Calculated properties

Calculations on CuRbO (No. 139) with r2SCAN meta-GGA yield a cell volume V (24 atoms) of 523.2 Å³.
With HSE06 hybrid DFT, we obtain for Cs2MgSi (Cmcm) a cell volume V (16 atoms) of 680.7 Å³.